optB88-vdW run on B2 NiMn, Mn-site Sn (Sn_Mn), 1-in-16 replacement (remark: doubtful) finished: total spin moment m_s of the cell = 64.47 μ_B
r2SCAN+rVV10 run on inverse perovskite Ba3SiO finished: K_0 = 43 GPa
r2SCAN run on KRaGdWO6 (F-43m) finished: magnitude of the spin contribution to the gadolinium magnetic moment in the presence of SOC = 6.82 μ_B, total spin magnetization with SOC = 6.97 μB per formula unit
HSE06 with spin–orbit coupling run on lithium bismuth fluoride LiBiF4 (I4_1/a), electrons finished: thermoelectric power (TEP) at 900 K with doping of 1e+18 per cubic centimetre = -829 uV/K, thermoelectric power (TEP) at 900 K with doping of 1e+19 per cubic centimetre = -631 uV/K, thermoelectric power (TEP) at 900 K with doping of 1e+20 per cubic centimetre = -432 uV/K, thermoelectric power (TEP) at 900 K with doping of 1e+21 per cubic centimetre = -231 uV/K
PBEsol run on NbPd4 (I4/m) finished: frequency of the lowest Γ-point optical mode (negative values denote imaginary frequencies) = 137.5 cm^-1
an optimally tuned hybrid run on BN (boron nitride) (F-43m) finished: calculated E_g = 6.6 eV [measured: band gap = 6.4 eV (cubic)]
PBEsol run on Hf6CrSn2 intermetallic (P-62m), +2.4% isotropic strain within the (10-10) plane finished: power reflection coefficient at 589 nm = 51.47 %, real part of the complex refractive index at 589 nm = 3.475, extinction coefficient κ (λ = 589 nm) = 2.935, real part of the complex refractive index at 193 nm = 1.745, extinction coefficient κ (λ = 193 nm) = 2.303
r2SCAN with HSE06 band edges run on Ag3Sn2Si3P6 (I-43m), vacancy on the P sublattice (V_P), growth conditions most conducive to defect formation finished: E_f(q = 0, E_F = E_VBM) = 1.76 eV, E_f(q = -1, E_F = E_VBM) = 1.79 eV, E_f(q = -2, E_F = E_VBM) = 1.88 eV, E_f(q = -3, E_F = E_VBM) = 2.06 eV